Computed values

rhombohedral HgIn₄As₄S [R3m] was studied in DFT (r2SCAN), where its conventional cell volume (hexagonal axes) equals 843.7 Å³, its number of atoms in the cell equals 30 and its volume per atom equals 28.12 Å³.

Within r2SCAN+rVV10, tetragonal NiSe [P4/nmm] is found to have a conventional cell volume of 71.08 Å³, a number of atoms in the cell of 4 and a volume per atom of 17.77 Å³.

trigonal Cd₂AsCl [P3m1] was studied in DFT (PBEsol), where its conventional cell volume equals 115.0 Å³ and its number of formula units Z equals 1.

Within DFT (r2SCAN), rhombohedral KBiTeSe [R3m] is found to have a conventional cell volume (hexagonal axes, Z = 3) of 405.4 Å³.